{"compound": "barium lanthanum gold silicide BaLaAuSi3", "space_group": "Amm2, No. 38", "method": "PET-MAD-S 1.6 (machine-learned potential)", "unit cell volume (24 atoms) [Å³]": 578.9, "volume per atom [Å³]": 24.12}
{"compound": "BiCaMn2Sb", "space_group": "P3m1, No. 156", "method": "MACE-MPA-0 (machine-learned potential)", "unit cell volume (Z = 1) [Å³]": 133.5}
{"compound": "intermetallic Ca2AgZn2", "space_group": "Immm, No. 71", "method": "r2SCAN", "unit cell volume (10 atoms) [Å³]": 229.6}
{"compound": "intermetallic Fe5Ni6Cu", "space_group": "Cmmm, No. 65", "method": "SevenNet-l3i5 (machine-learned potential)", "unit cell volume [Å³]": 272.4, "number of atoms in the cell": 24}
{"compound": "strontium zinc oxide SrZnO2", "space_group": "Pnma, No. 62", "method": "PBEsol", "unit cell volume (Z = 4) [Å³]": 216.3}
{"compound": "Sc2O2ClBr", "space_group": "P4mm", "method": "MACE-MPA-0 (machine-learned potential)", "unit cell volume [Å³]": 114.3, "number of formula units Z": 1}
{"compound": "CoSe2", "space_group": "P-3m1", "method": "r2SCAN", "unit cell volume [Å³]": 54.75, "number of formula units Z": 1}
{"compound": "aluminum zirconium titanium oxide Al4ZrTiO10", "space_group": "Amm2, No. 38", "method": "r2SCAN", "unit cell volume [Å³]": 340.5, "number of atoms in the cell": 32, "volume per atom [Å³]": 10.64}
{"compound": "tetragonal InLiO2", "method": "MACE-MPA-0+D3(BJ) (machine-learned potential)", "unit cell volume [Å³]": 174.6, "number of formula units Z": 4}
{"compound": "potassium sodium lanthanum bromide KNa2LaBr6", "space_group": "R3, No. 146", "method": "r2SCAN+rVV10", "unit cell volume (hexagonal axes, Z = 3) [Å³]": 1005}
{"compound": "InSb3SeTe5", "space_group": "Pm, No. 6", "method": "LDA", "unit cell volume [Å³]": 295.1, "number of formula units Z": 1, "volume per atom [Å³]": 29.52}
{"compound": "intermetallic Y5Sc5Sn6", "space_group": "Amm2, No. 38", "method": "r2SCAN", "unit cell volume [Å³]": 826.2, "number of formula units Z": 2}